* hexagonal LiMg₂ in P6₃/mmc, No. 194: DFT-LDA unit-cell volume 122.3 Å³, number of atoms in the cell 6
* tetragonal WTcIr₂ in P4/mmm, No. 123: r²SCAN unit-cell volume 57.96 Å³, number of atoms in the cell 4